At the MACE-MPA-0 (machine-learned potential) level, tetragonal Pb2NbSnO6 in P4/mmm, #123 shows a unit cell volume of 140.3 Å³ and a number of atoms in the cell of 10.

At the PBEsol level, hexagonal close-packed Ca shows a cell volume (2 atoms) of 81.54 Å³.

At the r2SCAN+D3(BJ) level, beta-GaSe in P6_3/mmc, #194 shows a unit cell volume (8 atoms) of 196.3 Å³.

At the r2SCAN+U level, orthorhombic Ag2NiCl6 in Pnnm, #58 shows a cell volume V (18 atoms) of 407.5 Å³.

At the PBEsol+SOC level, cubic GeS in Fm-3m, #225 shows a unit-cell volume (8 atoms) of 152.6 Å³.

At the SCAN level, cubic Co3Si in Pm-3m, #221 shows a conventional cell volume of 43.87 Å³ and a number of formula units Z of 1.

According to r2SCAN, tetragonal V6CN2 in P4_2/mnm, #136 has a cell volume (Z = 2) of 192.8 Å³ and a volume per atom of 10.71 Å³.

According to SevenNet-l3i5 (machine-learned potential), Lu2SiO5 in C2/c has a unit cell volume of 360.3 Å³ and a number of formula units Z of 4.

At the PBEsol level, orthorhombic FrPtO2 in Cmcm, #63 shows a cell volume (Z = 4) of 406.4 Å³ and a volume per atom of 25.40 Å³.

According to PBE, orthorhombic InLi7O4 in Pmmm, #47 has a conventional cell volume (12 atoms) of 138.9 Å³ and a volume per atom of 11.57 Å³.

According to Stillinger-Weber (force field), wurtzite CdTe in P63mc has a unit-cell volume of 135.9 Å³, a number of formula units Z of 2 and a volume per atom of 33.98 Å³.

According to r2SCAN+rVV10, rhombohedral Mg3Zn2O5 in R-3m, #166 has a volume of the conventional unit cell (hexagonal axes) of 281.7 Å³ and a number of formula units Z of 3.

According to PET-OMAD-S (machine-learned potential), CdHg2Zn2Te5 in C2 has a unit cell volume of 633.8 Å³ and a number of formula units Z of 2.

At the PBEsol level, Zr5TiPd10 in I4mm shows a cell volume V of 537.2 Å³ and a number of atoms in the cell of 32.

At the PBEsol+D3 level, tetragonal AgInGeS4 in I-4, #82 shows a volume of the conventional unit cell of 321.1 Å³ and a number of formula units Z of 2.

At the r2SCAN level, LaYTe3 in Cmcm shows a volume of the conventional unit cell of 684.2 Å³ and a number of atoms in the cell of 20.

According to MACE-MPA-0 (machine-learned potential), monoclinic Mg4ZnO5 in C2/m, #12 has a unit-cell volume of 194.8 Å³ and a number of formula units Z of 2.

According to PET-OMat-S (machine-learned potential), tetragonal Co2Cu2Al3 in I4mm, #107 has a cell volume (Z = 2) of 171.2 Å³.

According to LDA, chalcopyrite AgGaTe2 has a unit cell volume (16 atoms) of 462.7 Å³ and a volume per atom of 28.92 Å³.

At the MACE-MPA-0 (machine-learned potential) level, trigonal Ir3AgCu2 in P3m1, #156 shows a unit cell volume of 85.56 Å³, a number of formula units Z of 1 and a volume per atom of 14.26 Å³.

According to r2SCAN+D3(BJ), Te4As3PS2 in Cm has a cell volume V of 510.2 Å³ and a number of formula units Z of 2.

According to AM05, bcc Nb has a conventional cell volume (2 atoms) of 34.92 Å³.

According to r2SCAN, tetragonal Si5C4 in P-4m2, #115 has a volume of the unit cell (Z = 4) of 415.8 Å³ and a volume per atom of 11.55 Å³.

At the r2SCAN level, tetragonal Sr2Pd4Bi3As in P-4m2, #115 shows a unit cell volume (Z = 1) of 242.6 Å³.